Calculated properties

formula	space group	theory	distance to the convex hull [meV atom⁻¹]	cohesive energy [eV atom⁻¹]	crystallographic density Dx [g/cm^3]	SOC-corrected formation energy [eV atom⁻¹]
K2PbNpSe4	P2/m	r2SCAN+rVV10	0.0	3.99	5.74	-1.368
CoScTe	F-43m	r2SCAN meta-GGA	148	4.45	7.05	-0.764